Simulation summary

HfWAu8 (space group Cmmm) by HSE06 → cell volume (Z = 2) 351.5 Å³, volume per atom 17.58 Å³
Hf₇TiN₄ (space group Imm2, no. 44) by PET-MAD-S 1.6 (machine-learned potential) → volume of the unit cell 358.6 Å³, number of formula units Z 2
In₄NSb₂As (space group Cm, no. 8) by PBEsol → unit cell volume (Z = 2) 434.4 Å³
cubic perovskite BaPbO₃ by MACE-MPA-0 (machine-learned potential) → cell volume 82.39 Å³, number of formula units Z 1